Simulation summary

Q: What does N12 give for a (010)-oriented PdAgS4 surface (P2/c) (7.7 Å thin film)?
A: The density of states within about 0.2 eV of the Fermi level is 0.589 states/eV per atom.

Q: What does vdW-DF3-opt2 give for ZrFeGa (P-62m)?
A: The density of states within about 0.2 eV of the Fermi level is 0.928 states/eV per atom.

Q: What does r2SCAN give for CaScTeSe (R3m)?
A: The density of states within about 0.2 eV of the Fermi level is 0.535 states/eV per atom, the mean Fermi velocity is 4.134 10⁵ m/s, the Drude plasma energy (mean over directions) is 3.465 eV, the Drude plasma energy (in the basal plane) is 3.803 eV, the Drude plasma energy (along c) is 2.665 eV and the resistivity times mean free path, ρλ (mean over directions) is 19.70 10⁻¹⁶ Ω m².

Task: estimate the HISS result for Zn3AlO4 (I-42m).
Answer: density of states within about 0.2 eV of the Fermi level 0.090 states/eV per atom

Task: estimate the HSE12s result for MnFeAl2 (Fm-3m).
Answer: density of states within about 0.2 eV of the Fermi level 0.254 states/eV per atom, spin polarisation near the Fermi level -41.79 % and largest spin moment on one atom 4.147 μB

Q: What does HSE06 give for MgMnSi (P4/nmm) (uniaxial [001] strain of +2.4%)?
A: The density of states within about 0.2 eV of the Fermi level is 0.297 states/eV per atom, the spin polarisation near the Fermi level is 8.46 % and the largest spin moment on one atom is 3.371 μB.

Q: What does HSE06 give for SrPd2Si2 (P4/nmm)?
A: The density of states within about 0.2 eV of the Fermi level is 0.360 states/eV per atom.

Task: estimate the BLYP result for MnRhF6 (R-3) (in the unit cell of CoRhF6).
Answer: density of states within about 0.2 eV of the Fermi level 0.629 states/eV per atom, spin polarisation near the Fermi level 100 % and largest spin moment on one atom 3.512 μB

Task: estimate the rev-vdW-DF2 result for Y3C (Immm).
Answer: density of states within about 0.2 eV of the Fermi level 1.274 states/eV per atom and mean Fermi velocity 2.116 10⁵ m/s

Task: estimate the r2SCAN result for MgHfRuAu (F-43m) (in the unit cell of MgHfRuRh).
Answer: density of states within about 0.2 eV of the Fermi level 0.492 states/eV per atom, mean Fermi velocity 5.963 10⁵ m/s, Drude plasma energy (mean over directions) 5.630 eV and resistivity times mean free path, ρλ (mean over directions) 10.29 10⁻¹⁶ Ω m²

Task: estimate the r2SCAN+rVV10 result for B2 AgCd.
Answer: density of states within about 0.2 eV of the Fermi level 0.249 states/eV per atom and mean Fermi velocity 15.62 10⁵ m/s

Task: estimate the r2SCAN result for SrAg2Sn3 (P6/mmm) (on the lattice of SrAg2Al3).
Answer: density of states within about 0.2 eV of the Fermi level 0.303 states/eV per atom

Task: estimate the HSE03 result for MoNiAl2 (Fm-3m) ((001) biaxial strain, ε∥ = +3%, ε⊥ = 0).
Answer: density of states within about 0.2 eV of the Fermi level 0.745 states/eV per atom, mean Fermi velocity 4.536 10⁵ m/s and mean in-plane stress, positive in tension 9.909 GPa

Task: estimate the HISS result for a thin film exposing the (001) face of Au2Cu3Al2 (about 13 Å thick, orientation given in the ordered crystal's axes, with indium in place of the outermost aluminum).
Answer: density of states within about 0.2 eV of the Fermi level 0.239 states/eV per atom

Task: estimate the WC result for VNb2Si2C5 (P3m1).
Answer: density of states within about 0.2 eV of the Fermi level 0.543 states/eV per atom

Task: estimate the r2SCAN+rVV10 result for TaSnSi2CGe3 (Cm).
Answer: density of states within about 0.2 eV of the Fermi level 0.288 states/eV per atom

Task: estimate the vdW-DF3-opt1 result for CrW2 (C2/m) (on the lattice of VW2).
Answer: density of states within about 0.2 eV of the Fermi level 0.606 states/eV per atom

Task: estimate the HSE06 result for Co4Fe3Ni (P-4m2) (pressure: 3 GPa).
Answer: density of states within about 0.2 eV of the Fermi level 0.347 states/eV per atom, spin polarisation near the Fermi level -48.64 % and largest spin moment on one atom 3.101 μB

Q: What does r2SCAN+SOC give for HfO (P-62m)?
A: The density of states within about 0.2 eV of the Fermi level is 0.025 states/eV per atom.

Q: What does revTPSS give for PtTe2 (P-3m1) (+2% biaxial strain in the (0001) plane)?
A: The density of states within about 0.2 eV of the Fermi level is 0.418 states/eV per atom, the mean Fermi velocity is 5.282 10⁵ m/s, the energy relative to the unstrained cell is 9.170 meV/atom and the mean in-plane stress, positive in tension is 2.944 GPa.

Q: What does LDA give for BaPtAs2 (Cmcm)?
A: The density of states within about 0.2 eV of the Fermi level is 0.354 states/eV per atom.

Q: What does PBEsol give for Ag4Cu (I4/mmm)?
A: The density of states within about 0.2 eV of the Fermi level is 0.267 states/eV per atom.

Task: estimate the r2SCAN+SOC result for TiZr2Al (I4/mmm) (on the lattice of ScZr2Al).
Answer: density of states within about 0.2 eV of the Fermi level 0.929 states/eV per atom and mean Fermi velocity 2.913 10⁵ m/s

Q: What does LDA give for Cd4SSe2Te (P4mm)?
A: The density of states within about 0.2 eV of the Fermi level is 0.251 states/eV per atom.

Q: What does EV93 give for La2Au3Zn (Pmm2)?
A: The density of states within about 0.2 eV of the Fermi level is 0.763 states/eV per atom.

Task: estimate the r2SCAN result for NbPt2 (Immm) ((001)-plane biaxial strain: -0.8%).
Answer: density of states within about 0.2 eV of the Fermi level 0.502 states/eV per atom, mean Fermi velocity 6.614 10⁵ m/s, energy relative to the unstrained cell 3.050 meV/atom and mean in-plane stress, positive in tension -3.993 GPa

Q: What does r2SCAN+SOC give for a (100)-oriented Sr2Ti2Bi2OF2 surface (I4/mmm) (6.1 Å thin film) (remark: doubtful)?
A: The density of states within about 0.2 eV of the Fermi level is 0.453 states/eV per atom.

Q: What does HSE06 give for a (100)-oriented Ru2PtCuAl2 surface (Cmmm) (8.3 Å thin film)?
A: The density of states within about 0.2 eV of the Fermi level is 0.594 states/eV per atom.

Q: What does PBEsol give for HoCo3B2 (P6/mmm) (uniaxial [11-20] strain of +1.5%) (remark: doubtful: the cells may be in different spin or electronic states, so their differences needn't come from the stated change)?
A: The density of states within about 0.2 eV of the Fermi level is 0.989 states/eV per atom, the spin polarisation near the Fermi level is -51.59 % and the energy relative to the unstrained cell is -10.09 meV/atom.

Task: estimate the HSE06 result for LuNi4Ga2Al (R-3m) ((10-10)-plane biaxial strain: -0.5%).
Answer: density of states within about 0.2 eV of the Fermi level 0.342 states/eV per atom, energy relative to the unstrained cell 0.421 meV/atom and mean in-plane stress, positive in tension -0.914 GPa

Q: What does r2SCAN+SOC give for Na2Zn2GeSn (P-6m2)?
A: The density of states within about 0.2 eV of the Fermi level is 0.316 states/eV per atom.

Q: What does LDA give for NaCl-type InSe?
A: The density of states within about 0.2 eV of the Fermi level is 0.504 states/eV per atom and the mean Fermi velocity is 8.450 10⁵ m/s.